DFT results

We ran SOGGA11 on W₂RuAl in Cmmm and found that its cell volume V is 121.6 Å³ and its number of formula units Z is 2.
We ran r2SCAN meta-GGA on Zr₄N₅ in C2/m and found that its cell volume V (Z = 2) is 237.8 Å³.
When Nb3V4Sn2 in P-3m1 is calculated with PET-MAD-S 1.6 (machine-learned potential), the cell volume V (9 atoms) is 148.4 Å³.
We ran r2SCAN meta-GGA on MgCuZn in P6₃/mmc and found that its cell volume V is 90.18 Å³, its number of formula units Z is 2 and its volume per atom is 15.03 Å³.
We ran MACE-MPA-0 (machine-learned potential) on La₂PbHfO₆ in R3̄ and found that its cell volume V (hexagonal axes, Z = 3) is 500.6 Å³.
When C2H6S2 in P21/c is calculated with r2SCAN+D4, the cell volume V (Z = 4) is 462.0 Å³.
We ran DFT (PBEsol) on PbSn₂Se₂Te in P3m1 and found that its cell volume V (6 atoms) is 171.2 Å³.
When BC2O in Pmm2 is calculated with DFT (PBEsol), the cell volume V (4 atoms) is 37.70 Å³ and the volume per atom is 9.426 Å³.
When RuOs₃Al₁₂ in P6̄m2 is calculated with HSE06 hybrid DFT, the cell volume V is 244.3 Å³ and the number of formula units Z is 1.
When MoBr₂F in Pmmn is calculated with r2SCAN+rVV10, the cell volume V is 388.0 Å³ and the number of formula units Z is 4.
We ran optB86b-vdW on HfTe₂ in P3̄c1 and found that its cell volume V is 1332 Å³ and its number of atoms in the cell is 42.
When ZnAu₃GaSe₄ in P2/m is calculated with r2SCAN+rVV10, the cell volume V (Z = 8) is 1685 Å³.
When Ta2Sn in I4/mmm is calculated with HSE06 hybrid DFT, the cell volume V (Z = 2) is 113.4 Å³.
We ran r2SCAN meta-GGA on K3In2Cl5 in I4/mmm and found that its cell volume V (20 atoms) is 634.0 Å³ and its volume per atom is 31.70 Å³.
We ran rVV10 on C₁₆H₁₆N₂S₄ in P1̄ and found that its cell volume V is 401.5 Å³ and its number of atoms in the cell is 38.
When Nb(BO₃)(TeO₃) in P3 is calculated with r2SCAN+rVV10, the cell volume V is 111.7 Å³ and the number of atoms in the cell is 9.